DFT results

At the r2SCAN+rVV10 with HSE06 band edges level, a bilayer with SnSe on top of GaS (remark: this method failed a lab check: barrier for holes) shows a hole barrier from the lower sheet into the upper of -2.13 eV. According to r2SCAN+rVV10, a film of Pd4Se(100) on HfH2(101) has a work of separation of 3.44 J/m², a shortest distance across of 1.81 Å and a contact potential of 1.08 eV. According to r2SCAN with HSE06 band edges, a strontium substitutional on potassium in orthorhombic KNaS [Pnma, orthorhombic] (in the growth that favours it most) (remark: further charges may be stable) has a formation energy with Fermi level at valence band top (charge +1) of -2.22 eV and a formation energy with Fermi level at valence band top (charge 0) of 1.32 eV. According to vdW-DF2, Be substituting for Co in B20 CoSi [P213] (1 in 16) has a substitution energy of 1.69 eV.